According to HSE, Ba$_2$PdNbO$_6$ (Fm$\bar{3}$m, #225) has a theoretical band-gap energy of 0.00 eV.